First-principles data

With r2SCAN+DMFT at 600 K with no U on the anions, paramagnetic, at long wavelengths, we obtain for ScV2O6 in No. 8 a zero-frequency electronic refractive index n(0) within DMFT of 2.289.